Calculated properties

r²SCAN+rVV10 with HSE06 band edges predicts that an indium substitutional on cadmium in MgCdSe2 (R3m) (in the growth that favours it most) (remark: further charges may be stable) has a formation energy with Fermi level at valence band top (charge +1) of -1.42 eV and a formation energy with Fermi level at valence band top (charge -1) of 3.53 eV.
r²SCAN predicts that UB2 (P6/mmm) has a formation energy of -0.60 eV/atom. Experiment gives it a formation enthalpy of -161.6 kJ/mol (298 K).
r²SCAN predicts that Y2Cr2C3 (C2/m) has an elastic constant (C11) of 258 GPa, an elastic constant (C12) of 92.9 GPa, an elastic constant (C13) of 103 GPa, an elastic constant (C22) of 253 GPa, an elastic constant (C23) of 102 GPa and an elastic constant (C33) of 283 GPa.
r²SCAN+rVV10 gives RbK2TlI4 (P2/m) a field gradient Vzz (Rb) of -0.33 ×10²¹ V/m², a field gradient's asymmetry (Rb) of 0.91, a quadrupole coupling size (Rb) of 1.07 MHz, a highest NQR line (Rb) of 0.605 MHz, a field gradient Vzz (Tl) of -0.87 ×10²¹ V/m² and a field gradient's asymmetry (Tl) of 0.53.
r²SCAN+rVV10 gives tetragonal SrZnF4(112)/trigonal La2O3(0001) a work of separation of 1.38 J/m², a shortest distance across of 1.93 Å and an interface dipole of 1.12 eV.
PBEsol gives InAl3P4 (Amm2) a lowest optical phonon at the zone centre (negative if imaginary) of 65.35 cm⁻¹, a mean lattice thermal conductivity at 300 K of 31.27 W/(m K) and a mean lattice thermal conductivity at 300 K with a single isotope of each element of 31.34 W/(m K).
r²SCAN predicts that Mg6Ag5Al (Immm) has a states at the Fermi level of 0.24 per eV per atom.
r²SCAN+rVV10 gives Zr2CO (R-3m) (at 2 GPa) a volume of 12.5 Å³/atom.